DFT results

With HSE06, we obtain for the Sn-N pair (Sn_Hf–N_O) in monoclinic HfO2 a metastable (0/-) acceptor level above the valence band of 1.67 eV, a metastable (0/-) acceptor level below the conduction band of 4.02 eV, a metastable (-/2-) double acceptor level above the valence band of 5.26 eV and a metastable (-/2-) double acceptor level below the conduction band of 0.43 eV.